compound	space group	system	functional	formation energy with Fermi level in mid gap [eV]
CuMg<sub>2</sub>AlSe<sub>4</sub>	No. 121	v<sub>Se</sub> defect, in the growth that favours it most	r2SCAN with HSE06 band edges	3.13